With HSE06, we obtain for C on O's site next to Nb on Hf's site in monoclinic HfO2 [P21/c] (remark: C_O–Nb_Hf(+7) may not be converged; the host may rearrange around C_O(+6); C_O(+6) may not be converged) a binding energy (positive if they attract) (C_O(+6) + Nb_Hf(+1) → C_O–Nb_Hf(+7)) of -1.07 eV.